{"compound": "AgLaOTe", "space_group": "P4/nmm", "system": "H_i, under the most favorable growth conditions for the defect", "method": "r²SCAN with HSE06 band edges", "remark": "further charges may be stable", "defect formation energy at the valence band maximum (q = +1) [eV]": 1.04, "defect formation energy at the valence band maximum (q = -1) [eV]": 3.12}
{"compound": "ordered Ba0.5Sr0.5Sn2", "space_group": "P2/m", "method": "BEEF-vdW", "ΔEf [eV per atom]": -0.54}
{"compound": "MnTiSi2", "space_group": "Pbam", "method": "r2SCAN", "elastic modulus c44 [GPa]": 121, "elastic modulus c55 [GPa]": 128, "elastic modulus c66 [GPa]": 113}
{"compound": "ZnAuNiY", "space_group": "R3m", "system": "biaxially strained by +2.25% in the (0001) plane", "method": "HSE06", "lowest optical phonon frequency at Γ (imaginary shown as negative) [cm^-1]": 84.49}
{"compound": "PtTi2O6", "space_group": "P-31m", "method": "HSE06", "calculated E_gap [eV]": 1.74}
{"compound": "Ti3Fe8O16", "space_group": "Cmc21", "method": "r²SCAN+U", "total magnetic moment per atom [μB per atom]": 0.67}
{"compound": "3R-MoSeS", "space_group": "R3m", "method": "vdW-DF-cx", "ρ_calc [g/cc]": 6.12, "decomposition energy (negative if stable) [meV per atom]": 6}
{"compound": "Sm3Li4Ge4", "space_group": "Immm", "method": "phonons alone in r²SCAN, at 300 K", "electronic mean free path ℓ at T = 300 K calculated with r²SCAN [nm]": 9.9}
{"compound": "C4H10Cl4S2Te", "space_group": "P21", "method": "r²SCAN+rVV10", "energy above hull (E_hull) [meV per atom]": 14, "cohesive energy [eV per atom]": 3.58, "ρ_calc [g/cc]": 2.17, "formation energy with SOC [eV per atom]": -0.331}
{"compound": "Sn2Mn6CN", "space_group": "P4/mmm", "method": "r2SCAN", "bare Drude plasma energy [eV]": 3.39, "smallest principal value of unscreened ħω_p [eV]": 3.26, "energy of the lowest-lying plasmon [eV]": 15.55, "−ε1/ε2 at 633 nm": 0.04, "αs (opaque sample) [%]": 46, "visible light transmittance of a 10 nm film [%]": 30}
{"compound": "ordered Cs0.5K0.5NaSe", "space_group": "P4mm", "method": "PBEsol", "static εr": 10.0}
{"compound": "Pt2Sr3O6", "space_group": "C2/c", "system": "holes in the valence band", "method": "HSE06 with spin–orbit coupling", "remark": "The holes are so heavy that they may hop rather than move in bands, which the calculation assumes", "peak τ-scaled power factor σS²/τ at 300 K [×10¹⁰ W/(m K² s)]": 5.8, "peak τ-scaled power factor σS²/τ at 600 K [×10¹⁰ W/(m K² s)]": 6.5, "peak τ-scaled power factor σS²/τ at 900 K [×10¹⁰ W/(m K² s)]": 7.4}
{"compound": "barium yttrium oxide (BaY2O4)", "space_group": "Pnma", "method": "r2SCAN", "root-mean-square displacement of Ba along one axis at 0 K [Å]": 0.035, "root-mean-square displacement of Y along one axis at 0 K [Å]": 0.035, "root-mean-square displacement of O along one axis at 0 K [Å]": 0.058}
{"compound": "zinc molybdenum oxide (ZnMoO4)", "space_group": "P2/c", "expt.": "ZnMoO4 (P-1): density = 4.34 g/cm³", "method": "r²SCAN+U", "ρ_calc [g/cc]": 5.72, "decomposition energy (negative if stable) [meV per atom]": -29}
{"compound": "Rh3B", "space_group": "Cmcm", "method": "r2SCAN", "V/N [A^3/atom]": 12.0}
{"compound": "UPaSrS6", "space_group": "P-31c", "method": "r²SCAN+rVV10", "ΔEf [eV per atom]": -1.82}